r2SCAN+rVV10 run on Au2SiTe3 in Cc finished: shortest Si–Te distance = 2.50 Å, shortest Au–Te distance = 2.64 Å
DFT (r2SCAN) run on La3Ni2Al3 in Cmcm finished: shortest Ni–Al distance = 2.45 Å, shortest La–Al distance = 3.07 Å, shortest La–Ni distance = 3.10 Å
r2SCAN+rVV10 run on Y5SbSe4 in Immm finished: shortest Y–Se distance = 2.87 Å, shortest Y–Sb distance = 2.92 Å
r2SCAN+rVV10 run on BiInSeS2 in P2_1/m finished: shortest In–S distance = 2.59 Å, shortest Bi–S distance = 2.68 Å, shortest In–Se distance = 2.70 Å
DFT (r2SCAN) run on SrHf2S4 in Cmcm finished: shortest Hf–S distance = 2.52 Å, shortest Sr–S distance = 2.93 Å
DFT (r2SCAN) run on LuNi4Sn in F-43m finished: closest Ni–Ni contact distance = 2.44 Å, shortest Lu–Ni distance = 2.87 Å, shortest Ni–Sn distance = 2.87 Å
DFT (r2SCAN) run on TiRh5Si in P4/mmm finished: shortest Rh–Si distance = 2.40 Å, closest Rh–Rh contact distance = 2.69 Å, shortest Ti–Rh distance = 2.69 Å
DFT (r2SCAN) run on YTi2Zn9 in R-3m finished: closest Zn–Zn contact distance = 2.50 Å, shortest Ti–Zn distance = 2.86 Å, shortest Y–Zn distance = 2.96 Å
r2SCAN+rVV10 run on BaAl2Br8 in P2/c finished: shortest Al–Br distance = 2.31 Å, shortest Ba–Br distance = 3.30 Å
DFT (r2SCAN) run on CaYIn2 in Fm-3m finished: shortest Ca–In distance = 3.28 Å, shortest Y–In distance = 3.28 Å
r2SCAN+U run on Mg2VWO6 in P2_1/c finished: shortest W–O distance = 1.90 Å, shortest V–O distance = 1.96 Å, shortest Mg–O distance = 2.03 Å
DFT (r2SCAN) run on Sr3In2Sn4 in C2/m finished: shortest In–Sn distance = 2.89 Å, closest Sn–Sn contact distance = 2.95 Å, shortest Sr–Sn distance = 3.31 Å
DFT (r2SCAN) run on La6Co2Cu in Immm finished: shortest La–Co distance = 2.51 Å, shortest La–Cu distance = 2.96 Å
r2SCAN+rVV10 run on Ag8GeTe6 in P1 finished: shortest Ge–Te distance = 2.55 Å, shortest Ag–Te distance = 2.76 Å, closest Ag–Ag contact distance = 2.77 Å
r2SCAN+rVV10 run on K2SrCeTe4 in P2/m finished: shortest Ce–Te distance = 3.07 Å, shortest Sr–Te distance = 3.29 Å, shortest K–Te distance = 3.43 Å
DFT (r2SCAN) run on NdRh2P2 in P4/nmm finished: shortest Rh–P distance = 2.33 Å, shortest Nd–P distance = 3.11 Å
DFT (r2SCAN) run on Ho2Ni12P7 in P-6 finished: shortest Ni–P distance = 2.13 Å, shortest Ho–P distance = 2.84 Å
DFT (r2SCAN) run on Sr2CaRuO6 in P2_1/c finished: shortest Ru–O distance = 1.91 Å, shortest Ca–O distance = 2.26 Å, shortest Sr–O distance = 2.52 Å
DFT (r2SCAN) run on Hf3AlN in Cmcm finished: shortest Hf–N distance = 2.24 Å, shortest Hf–Al distance = 2.84 Å
r2SCAN+rVV10 run on C18H12O6Si in P-1 finished: shortest H–C distance = 1.08 Å, shortest C–O distance = 1.19 Å, closest C–C contact distance = 1.38 Å, shortest Si–C distance = 1.86 Å
r2SCAN+rVV10 run on SrUZrS6 in P-31c finished: shortest U–S distance = 2.54 Å, shortest Zr–S distance = 2.55 Å, shortest Sr–S distance = 2.99 Å
DFT (r2SCAN) run on ordered Ag7Sn0.5Ge0.5 in Amm2 finished: closest Ag–Ag contact distance = 2.88 Å, shortest Ag–Ge distance = 2.89 Å, shortest Ag–Sn distance = 2.92 Å
DFT (r2SCAN) run on SrBe13 in Fm-3c finished: closest Be–Be contact distance = 2.16 Å, shortest Sr–Be distance = 3.08 Å
r2SCAN+rVV10 run on C9H9Br3 in P-1 finished: shortest C–H distance = 1.09 Å, closest C–C contact distance = 1.40 Å, shortest C–Br distance = 1.91 Å